DFT results

Sc2InAlN4 in Pmmm / DFT (PBEsol) / conventional cell volume: 87.80 Å³ / number of formula units Z: 1
YPd4In8 in I4/mmm / DFT (r2SCAN) / volume of the conventional unit cell: 527.0 Å³ / number of formula units Z: 2
CSe2 in Pnma / HSE06+D3 / volume of the unit cell: 399.5 Å³ / number of atoms in the cell: 12
MgYCu2 in P63/mmc / SevenNet-0 (machine-learned potential) / unit cell volume: 151.0 Å³ / number of atoms in the cell: 8 / volume per atom: 18.87 Å³
wurtzite GaN in P63mc / r²SCAN-L / volume of the unit cell (Z = 2): 46.05 Å³ / volume per atom: 11.51 Å³
Tm2S3 in Ia-3 / BEEF-vdW / unit cell volume: 1993 Å³ / number of formula units Z: 16 / volume per atom: 24.91 Å³
ZnSnSe2 in P4mm / DFT (LDA) / unit cell volume (Z = 4): 382.8 Å³
ZrHfGeS6 in No. 156 / r²SCAN+rVV10 / volume of the unit cell: 194.1 Å³ / number of atoms in the cell: 9
intermetallic TaMo in No. 221 / MACE-MPA-0 (machine-learned potential) / unit cell volume: 33.77 Å³ / number of formula units Z: 1
LaTaSbO in P4/nmm / DFT (PBEsol) / unit cell volume (Z = 2): 166.1 Å³ / volume per atom: 20.76 Å³
lutetium copper oxide LuCu2O4 in No. 88 / r²SCAN+U / cell volume: 295.1 Å³ / number of formula units Z: 4 / volume per atom: 10.54 Å³
intermetallic Ti2Cu3Al in No. 194 / DFT (r2SCAN) / volume of the conventional unit cell (Z = 2): 166.9 Å³
Sb2Te2S in R-3m / r²SCAN+D4 / cell volume V (hexagonal axes): 453.0 Å³ / number of atoms in the cell: 15 / volume per atom: 30.20 Å³
barium rhodium iridium boride Ba2Rh2Ir3B4 in No. 69 / DFT (r2SCAN) / unit cell volume (44 atoms): 663.1 Å³
intermetallic Li2RhIn in No. 216 / PET-MAD-S 1.6 (machine-learned potential) / conventional cell volume (16 atoms): 245.4 Å³
ordered AgIn0.5Ga0.5Se2 in No. 82 / hybrid DFT (HSE06) / cell volume V (16 atoms): 426.2 Å³ / volume per atom: 26.64 Å³